According to r²SCAN, rhombohedral lead lutetium tantalate (Pb2LuTaO6) in R3 has a magnetic moment of 0.00 μB/formula unit.
According to r²SCAN, Y4NiMn3O12 in P-1 has a magnetic moment of 13.0 μB/formula unit.
At the r²SCAN level, Sr3Ca2O5 in R-3m shows a magnetic moment of 0.00 μB/formula unit.
At the r²SCAN+rVV10 level, TlScSe2 in P63/mmc shows a magnetic moment of 0.00 μB/formula unit.
At the revTPSS level, Fe3Al in Pm-3n shows a magnetic moment of 6.55 μB/formula unit.
At the r²SCAN level, orthorhombic NaMn2ScO6 in Pmc21 shows a magnetic moment of 0.00 μB/formula unit.
At the r²SCAN level, rhombohedral Zn3Mn3GeReN8 in R3m (remark: the magnetic order is undecided) shows a magnetic moment of 4.0 μB/formula unit.
At the r²SCAN level, tetragonal Mg3Ag7Hg2 in P4/mmm shows a magnetic moment of 0.00 μB/formula unit.
At the HSE06 level, orthorhombic CrCl2I in Cmcm (remark: not the ground state) shows a magnetic moment of 3.0 μB/formula unit.
At the r²SCAN+rVV10 level, tetragonal TlPbSeCl in P4/nmm shows a magnetic moment of 0.00 μB/formula unit.
According to r²SCAN, tetragonal Au5Mn2Sb in I4/mmm has a magnetic moment of 0.00 μB/formula unit.
According to r²SCAN+rVV10, monoclinic VO2F·H2O in P21 has a magnetic moment of 0.00 μB/formula unit.
At the HSE06 level, LaAs2FeO6 in R3m (remark: another spin order may be lower) shows a magnetic moment of 5.0 μB/formula unit.
According to r²SCAN+U, trigonal Ra3CoNb2O9 in P-3m1 has a magnetic moment of 0.00 μB/formula unit.
At the vdW-DF-cx level, huntite-type gadolinium iron borate (remark: in its own antiferromagnetic order) shows a magnetic moment of 0.00 μB/formula unit.
At the r²SCAN+U+rVV10 level, Rb2MnCl6 in Fm-3m shows a magnetic moment of 0.00 μB/formula unit.
At the LDA level, WFeCo3Cu3 in P-4m2 (remark: another spin order may be lower) shows a magnetic moment of 3.9 μB/formula unit.
At the r²SCAN level, CoCu in P-6m2 shows a magnetic moment of 1.82 μB/formula unit.
At the LDA level, orthorhombic dicalcium cuprate (Ca2CuO3) in Immm (remark: in its own antiferromagnetic order) shows a magnetic moment of 0.00 μB/formula unit.
At the r²SCAN+D4 level, 1T-platinum diselenide in P-3m1 shows a magnetic moment of 0.00 μB/formula unit.
At the r²SCAN level, hexagonal PbP2N4 in P63 shows a magnetic moment of 0.00 μB/formula unit.
At the r²SCAN+U+rVV10 level, monoclinic MnB2O4 in C2/c shows a magnetic moment of 0.00 μB/formula unit.
According to HSE06+D3, BSe in R-3m has a magnetic moment of 0.00 μB/formula unit.
According to r²SCAN+U, tetragonal Mn4VO10 in P42/mnm has a magnetic moment of 0.00 μB/formula unit.